Calculated properties

Within r2SCAN, tetragonal SnAlNa (P4/nmm) is found to have a phonon contribution to the resistivity at T = 300 K along the best-conducting axis of 54.75 uOhm cm, an electrical resistivity anisotropy ratio (max/min) of 53.85, a ρ_ph(77 K) from Ziman's formula with r2SCAN of 17.05 uOhm cm, a phonon-limited temperature coefficient of resistivity α (r2SCAN, 300 K) of 0.348 % per K, a τ_Drude (300 K, r2SCAN) of 6.5 fs and a Drude plasma frequency calculated with r2SCAN of 3.04 eV.
cubic LaB6 (Pm-3m) was studied in PBEsol, where its phonon contribution to the resistivity at T = 300 K along the best-conducting axis equals 6.90 uOhm cm, its electrical resistivity anisotropy ratio (max/min) equals 1.00, its resistivity due to phonon scattering at 77 K, calculated with Ziman's formula equals 1.00 uOhm cm, its temperature coefficient of the phonon-limited resistivity at 300 K equals 0.45 % per K, its Drude transport lifetime τ_tr at T = 300 K equals 23.7 fs and its unscreened plasma energy ħω_p calculated with the PBEsol functional equals 5.47 eV. In experiments on it, the plasma energy is 4.2 eV (single crystal, conduction electrons, free-electron part of permittivity zero, Kramers-Kronig of reflectivity).